## Sc3PtC in P4/mmm
r2SCAN meta-GGA results
mass density: 6.70 g/cm^3
decomposition energy (negative if stable): 13 meV atom⁻¹
cohesive energy of the solid: 5.95 eV/atom
density of states at the Fermi energy: 0.34 per eV per atom

## LaAuSb in P-6m2
r2SCAN meta-GGA results
mass density: 9.26 g/cm^3
decomposition energy (negative if stable): 60 meV atom⁻¹
cohesive energy of the solid: 4.36 eV/atom
density of states at the Fermi energy: 0.20 per eV per atom

## Rb3Pt4Tl2In in Cmmm
r2SCAN meta-GGA results
mass density: 8.85 g/cm^3
cohesive energy of the solid: 3.39 eV/atom
density of states at the Fermi energy: 0.29 per eV per atom

## Sr2IrSi3 in P6/mmm
r2SCAN meta-GGA results
mass density: 5.42 g/cm^3
decomposition energy (negative if stable): 47 meV atom⁻¹
cohesive energy of the solid: 4.76 eV/atom
density of states at the Fermi energy: 0.62 per eV per atom

## MoWC2 in P-3m1
DFT (PBEsol) results
mass density: 12.20 g/cm^3
⟨dNN⟩: 2.195 angstrom
a: 2.894 angstrom
c-axis lattice parameter: 5.700 angstrom
avg. NN distance at the W site (6 neighbors): 2.194 angstrom

## Sc2CO in I41/amd
HSE06+D3 results
mass density: 4.27 g/cm^3
decomposition energy (negative if stable): -88 meV atom⁻¹

## Cs5Nb2S4Cl9 in Immm
DFT (PBE) results
mass density: 3.26 g/cm^3
decomposition energy (negative if stable): -22 meV atom⁻¹
cohesive energy of the solid: 3.70 eV/atom

## LiH5TeO6 in P21
r2SCAN+rVV10 results
mass density: 3.65 g/cm^3
decomposition energy (negative if stable): 14 meV atom⁻¹
cohesive energy of the solid: 3.77 eV/atom

## LuYSb2 in R-3m
r2SCAN+rVV10 results
mass density: 7.37 g/cm^3
decomposition energy (negative if stable): 1 meV atom⁻¹
cohesive energy of the solid: 4.94 eV/atom
density of states at the Fermi energy: 0.11 per eV per atom

## Rb2CrO3 in C2/m
r2SCAN+U results
mass density: 3.89 g/cm^3

## BeMnF4 in Cmcm
r2SCAN meta-GGA results
mass density: 3.27 g/cm^3
cohesive energy of the solid: 4.93 eV/atom

## Ac2GeBr2 in R-3m
r2SCAN+rVV10 results
mass density: 6.21 g/cm^3
decomposition energy (negative if stable): 6 meV atom⁻¹
cohesive energy of the solid: 4.65 eV/atom